Formula	Space group	Method	Result
Cr1 F6 Rb3	Fm-3m	r²SCAN+U+rVV10	cell volume V 721.6 Å³; number of formula units Z 4
O32 Pd1 Sn8 Zn15	C2/m	HSEsol	cell volume V (Z = 2) 1276 Å³; volume per atom 11.39 Å³
NbW3C4	Fmm2	GGA-PBEsol	volume of the conventional unit cell 336.7 Å³; number of atoms in the cell 32; volume per atom 10.52 Å³
Cu1 K1 O1	I4/mmm	SOGGA	unit-cell volume 461.9 Å³; number of formula units Z 8; volume per atom 19.24 Å³